At the r2SCAN with HSE06 band edges level, a substitutional N impurity at the O site in zinc aluminate spinel shows a no. of unpaired electrons for defect charge +2 of 1, a no. of unpaired electrons for defect charge +1 of 2, a no. of unpaired electrons for defect charge 0 of 1 and a no. of unpaired electrons for defect charge -1 of 0.00.

According to r2SCAN+U, the (31-1) surface of Sr2Mn2SnO8 (C2/m) (ending in 2 O over Mn) has a magnetic moment within the atomic spheres of the uppermost Mn atoms of 2.50 Bohr magnetons.

According to r2SCAN+rVV10 with HSE06 band edges, Fm-3m Au(111) on Fm-3m K2PtCl6(111) (remark: this method failed a lab check: a barrier's change between two metals on one substrate) has an Ec − EF at the interface of 0.430 eV and an EF − Ev at the interface of 2.50 eV.

According to HSE06, a substitutional Cl impurity at the S site in Sr₆SeS₅ (C2/m) (site 4g at 0 0.33 0) has an ε(+/0) − Ev of 3.30 eV and an Ec − ε(+/0) of 0.05 eV.

At the r2SCAN level, trisodium hexachlororhodate (Na₃RhCl₆) (P3̄1c) shows an electric field gradient (EFG) Vzz at rhodium nuclei of 0.30 ×10²¹ V/m², an asymmetry parameter η of the Rh EFG tensor of 0.00, an electric field gradient (EFG) Vzz at chlorine nuclei of 18.2 ×10²¹ V/m², an asymmetry parameter η of the Cl EFG tensor of 0.10, a size of the Cl NMR quadrupolar coupling CQ of 36.0 MHz and a highest-frequency Cl NQR line of 18.1 MHz.

At the r2SCAN with HSE06 band edges level, an Au vacancy defect in Au₃SbS₃ (R3c) (in the growth that favours it most) shows an E_f(q = +2, EF = E_VBM) of 1.25 eV, an E_f(q = +1, EF = E_VBM) of 1.50 eV, an E_f(q = 0, EF = E_VBM) of 1.06 eV, an E_f(q = -1, EF = E_VBM) of 1.48 eV and an E_f(q = -3, EF = E_VBM) of 6.03 eV.

According to r2SCAN, AgMnOS (P4/nmm) has an electronic DOS at the Fermi energy of 0.27 per eV per atom.

According to r2SCAN, Pb2GeO6 (P321) has a density of 8.81 g/cc, an E_hull (compound itself excluded from the hull) of 12 meV per atom and an E_coh per atom of 4.20 eV atom⁻¹.